{"formula": "Hf7N8", "sg": "No. 2", "xc": "r²SCAN", "elastic constant (C44) [GPa]": 166, "elastic constant (C55) [GPa]": 180, "elastic constant (C66) [GPa]": 171, "elastic constant (C14) [GPa]": 3.7, "elastic constant (C15) [GPa]": 21.6, "elastic constant (C16) [GPa]": 13.7}